Computed values

GGA-PBEsol gives Ir₅Ru₃ (space group #123) a unit cell volume of 110.1 Å³ and a number of atoms in the cell of 8.
GGA-PBEsol gives MoNi (space group R-3m) a volume of the unit cell (hexagonal axes, Z = 3) of 78.18 Å³.
r²SCAN predicts that MnAs₂ (space group #140) has a cell volume V (Z = 4) of 187.4 Å³.
r²SCAN predicts that Hf2Mn3Ir (space group P63/mmc) has a unit-cell volume of 190.9 Å³ and a number of atoms in the cell of 12.
r2SCAN+rVV10 gives MgIn4P4Te (space group Imm2) a unit cell volume of 537.2 Å³, a number of formula units Z of 2 and a volume per atom of 26.86 Å³.
AM05 gives antiperovskite Sc3InN (space group Pm-3m) a unit cell volume of 87.13 Å³ and a number of atoms in the cell of 5.
r²SCAN gives ZrNb2Mn (space group Immm) a unit-cell volume (Z = 2) of 137.1 Å³.
GGA-PBEsol gives Fe₄Ga₃Ge (space group #146) a unit cell volume (hexagonal axes) of 299.5 Å³ and a number of atoms in the cell of 24.
GGA-PBEsol gives Ni₄CoAu₂In₃ (space group #6) a volume of the unit cell (Z = 1) of 157.8 Å³.
r²SCAN predicts that InMo₂N₃ (space group #187) has a cell volume V of 70.92 Å³ and a number of formula units Z of 1.
r²SCAN predicts that HfZr₂Pt₂NiAl₃ (space group #8) has a volume of the conventional unit cell of 611.0 Å³ and a number of formula units Z of 4.
GGA-PBE gives Mn₂Ni₂N (space group #65) a unit cell volume (10 atoms) of 107.1 Å³.